Calculated properties

SrO4I2 (Ccce) was studied in PET-OMAD-S+D3(BJ) (machine-learned potential), where its unit cell volume (Z = 4) equals 492.8 Å³.
KCsO (F-43m) was studied in MACE-MPA-0 (machine-learned potential), where its unit cell volume equals 326.5 Å³ and its number of atoms in the cell equals 12.
Within DFT-r2SCAN, Ba5Ta2O11 (C2/c) is found to have a unit cell volume of 1170 Å³ and a number of formula units Z of 4.
Within r2SCAN+rVV10, PbCs2Br6 (Fm-3m) is found to have a unit cell volume of 1287 Å³ and a number of atoms in the cell of 36.
MgCdZn2Se4 (I-42m) was studied in DFT-r2SCAN, where its unit cell volume equals 400.7 Å³ and its number of formula units Z equals 2.
ZnVC (I4/mmm) was studied in DFT-r2SCAN, where its unit cell volume equals 143.5 Å³ and its number of formula units Z equals 4.
Within r2SCAN+U, V2FeNiLiO8 (P1) is found to have a unit cell volume (Z = 1) of 145.7 Å³.
Within DFT-r2SCAN, VBaAsO6 (P-31c) is found to have a unit cell volume of 247.7 Å³ and a number of atoms in the cell of 18.